DFT results

crystal, symmetry, theory, unit cell volume [Å³], number of atoms in the cell
BeCsF3, Pm-3m, DFT-r2SCAN, 63.75, 5